Task: estimate the r²SCAN+rVV10 shifted to the HSE06 gap result for rubidium promethium neptunium sulfide (Rb₂Pm₂NpS₆) in C2/m, #12.
Answer: n∞ 2.09, high-frequency dielectric constant ε∞ 4.36, n(589 nm) 2.17, Δn (long-wavelength limit) 0.157, refractive-index anisotropy at 589 nm 0.192 and Abbe value 16

Task: estimate the r²SCAN shifted to the HSE06 gap with spin–orbit coupling result for lead yttrium gallium chloride (PbYGaCl₆) in P4₂nm, #102.
Answer: n∞ 1.93, high-frequency dielectric constant ε∞ 3.71, n(589 nm) 2.00, Δn (long-wavelength limit) 0.041, refractive-index anisotropy at 589 nm 0.042 and Abbe value 17

Q: What does r²SCAN+rVV10 shifted to the HSE06 gap give for C4H9Cl3Sn in P21/m?
A: The n∞ is 1.75, the high-frequency dielectric constant ε∞ is 3.06, the n(589 nm) is 1.79, the Δn (long-wavelength limit) is 0.116, the refractive-index anisotropy at 589 nm is 0.149 and the Abbe value is 26.

Q: What does r²SCAN shifted to the HSE06 gap with spin–orbit coupling give for Ca2ZnBiAs in P21/m?
A: The n∞ is 3.47, the high-frequency dielectric constant ε∞ is 12.0, the n(589 nm) is 3.93, the Δn (long-wavelength limit) is 0.769, the refractive-index anisotropy at 589 nm is 0.793 and the threshold energy for direct absorption of 1 per micrometer is 0.76 eV.

Q: What does r²SCAN+rVV10 shifted to the HSE06 gap give for thallium silver plutonium chloride (TlAgPu₂Cl₈) in P2/m, #10?
A: The n∞ is 1.80, the high-frequency dielectric constant ε∞ is 3.23, the n(589 nm) is 1.83, the Δn (long-wavelength limit) is 0.090, the refractive-index anisotropy at 589 nm is 0.101 and the Abbe value is 37.

Task: estimate the r²SCAN+rVV10 shifted to the HSE06 gap result for potassium uranium selenide (K₅USe₅) in C2/m, #12.
Answer: n∞ 2.14, high-frequency dielectric constant ε∞ 4.56, n(589 nm) 2.62, Δn (long-wavelength limit) 0.052, refractive-index anisotropy at 589 nm 0.493 and threshold energy for direct absorption of 1 per micrometer 2.06 eV

Q: What does r²SCAN shifted to the HSE06 gap with spin–orbit coupling give for magnesium zinc telluride (MgZn₄Te₅) in P3m1, #156?
A: The n∞ is 2.62, the high-frequency dielectric constant ε∞ is 6.87, the n(589 nm) is 2.89, the Δn (long-wavelength limit) is 0.010, the refractive-index anisotropy at 589 nm is 0.001 and the threshold energy for direct absorption of 1 per micrometer is 2.21 eV.

Task: estimate the r²SCAN+rVV10 shifted to the HSE06 gap result for thallium uranium plutonium sulfide (Tl₂UPu₂S₆) in C2/m, #12.
Answer: n∞ 2.55, high-frequency dielectric constant ε∞ 6.51, n(589 nm) 3.36, Δn (long-wavelength limit) 0.398, refractive-index anisotropy at 589 nm 1.560 and threshold energy for direct absorption of 1 per micrometer 2.07 eV